| compound | symmetry | theory | result |
|---|---|---|---|
| PbFCl-type BaFBr | - | DFT (PBE) | unit cell volume (6 atoms) 156.3 Å³ |
| tetragonal Zn2HgPSb | P4mm, No. 99 | DFT (PBE) | unit cell volume 126.6 Å³; number of formula units Z 1 |
| orthorhombic AuGe2SiP4 | Fmm2, No. 42 | r2SCAN meta-GGA | unit cell volume (Z = 4) 649.1 Å³ |
| AlBNAs | R3m | DFT (PBEsol) | unit cell volume (hexagonal axes, 12 atoms) 148.8 Å³ |